First-principles data

shandite-type Pd₃Pb₂S₂ / r2SCAN + spin-orbit coupling (remark: The undoped crystal's own electrons and holes change the coefficient by 10 μV/K or more up to 10²¹ per cm³ at 300 K, up to 10²¹ at 600 K and up to 10²¹ at 900 K, and the second set's often at heavier doping and lower temperature too. Those values, of which some even have their sign reversed, hang on the overlap, and on giving electrons and holes the same relaxation time. r2SCAN can close a real gap) / undoped electrical conductivity over relaxation time along the a axis at 300 K 52 ×10¹⁸ per Ω m s / undoped electrical conductivity over relaxation time along the a axis at 600 K 71 ×10¹⁸ per Ω m s / undoped electrical conductivity over relaxation time along the a axis at 900 K 89 ×10¹⁸ per Ω m s / ratio of c-axis electrical conductivity to relaxation time at 300 K without doping 79 ×10¹⁸ per Ω m s / ratio of c-axis electrical conductivity to relaxation time at 600 K without doping 89 ×10¹⁸ per Ω m s / ratio of c-axis electrical conductivity to relaxation time at 900 K without doping 100 ×10¹⁸ per Ω m s
CuHg2AlTe4 (Pmn21) / HSE06 + spin-orbit coupling / undoped electrical conductivity over relaxation time along the a axis at 900 K 0.024 ×10¹⁸ per Ω m s / undoped electrical conductivity over relaxation time along the b axis at 600 K 0.00091 ×10¹⁸ per Ω m s / undoped electrical conductivity over relaxation time along the b axis at 900 K 0.023 ×10¹⁸ per Ω m s / ratio of c-axis electrical conductivity to relaxation time at 600 K without doping 0.0011 ×10¹⁸ per Ω m s / ratio of c-axis electrical conductivity to relaxation time at 900 K without doping 0.029 ×10¹⁸ per Ω m s
Cu₂TeSe₃ (Cc, No. 9) / r2SCAN + spin-orbit coupling (remark: The undoped crystal's own electrons and holes change the coefficient by 10 μV/K or more up to 10¹⁹ per cm³ at 600 K and up to 10²⁰ at 900 K, and the second set's often at heavier doping and lower temperature too. Those values hang on the gap, and on giving electrons and holes the same relaxation time. r2SCAN usually makes a gap too narrow. HSE06 gives these bands a gap of 0.97 eV) / electrical conductivity per relaxation time σ/τ of the undoped material at 300 K 0.00047 ×10¹⁸ per Ω m s / electrical conductivity per relaxation time σ/τ of the undoped material at 600 K 0.093 ×10¹⁸ per Ω m s / electrical conductivity per relaxation time σ/τ of the undoped material at 900 K 0.72 ×10¹⁸ per Ω m s
ZrBr (zirconium monobromide) (R-3m, No. 166) / r2SCAN + spin-orbit coupling (remark: The undoped crystal's own electrons and holes change the coefficient by 10 μV/K or more up to 10²⁰ per cm³ at 300 K, up to 10²⁰ at 600 K and up to 10²⁰ at 900 K, and the second set's often at heavier doping and lower temperature too. Those values, of which some even have their sign reversed, hang on the gap, and on giving electrons and holes the same relaxation time. r2SCAN usually makes a gap too narrow. HSE06 gives these bands a gap of 0.13 eV) / undoped electrical conductivity over relaxation time along the a axis at 300 K 6.4 ×10¹⁸ per Ω m s / undoped electrical conductivity over relaxation time along the a axis at 600 K 15 ×10¹⁸ per Ω m s / undoped electrical conductivity over relaxation time along the a axis at 900 K 22 ×10¹⁸ per Ω m s / ratio of c-axis electrical conductivity to relaxation time at 300 K without doping 0.12 ×10¹⁸ per Ω m s / ratio of c-axis electrical conductivity to relaxation time at 600 K without doping 0.21 ×10¹⁸ per Ω m s / ratio of c-axis electrical conductivity to relaxation time at 900 K without doping 0.30 ×10¹⁸ per Ω m s
PdPtS₂ (Pmmm, No. 47) / HSE06 + spin-orbit coupling / undoped electrical conductivity over relaxation time along the a axis at 600 K 0.00059 ×10¹⁸ per Ω m s / undoped electrical conductivity over relaxation time along the a axis at 900 K 0.031 ×10¹⁸ per Ω m s / undoped electrical conductivity over relaxation time along the b axis at 600 K 0.00035 ×10¹⁸ per Ω m s / undoped electrical conductivity over relaxation time along the b axis at 900 K 0.017 ×10¹⁸ per Ω m s / ratio of c-axis electrical conductivity to relaxation time at 600 K without doping 0.00098 ×10¹⁸ per Ω m s / ratio of c-axis electrical conductivity to relaxation time at 900 K without doping 0.045 ×10¹⁸ per Ω m s
Ca₅P₈ (C2/m, No. 12) / HSE06 + spin-orbit coupling / electrical conductivity per relaxation time σ/τ of the undoped material at 900 K 0.00011 ×10¹⁸ per Ω m s
BaTeS2 (Imm2) / r2SCAN + spin-orbit coupling (remark: The undoped crystal's own electrons and holes change the coefficient by 10 μV/K or more up to 10¹⁸ per cm³ at 900 K, and the second set's often at heavier doping and lower temperature too. Those values hang on the gap, and on giving electrons and holes the same relaxation time. r2SCAN usually makes a gap too narrow. HSE06 gives these bands a gap of 1.64 eV) / electrical conductivity per relaxation time σ/τ of the undoped material at 600 K 0.00015 ×10¹⁸ per Ω m s / electrical conductivity per relaxation time σ/τ of the undoped material at 900 K 0.0090 ×10¹⁸ per Ω m s
In2GeS4 (Pnma) / HSE06 + spin-orbit coupling / electrical conductivity per relaxation time σ/τ of the undoped material at 900 K 0.0016 ×10¹⁸ per Ω m s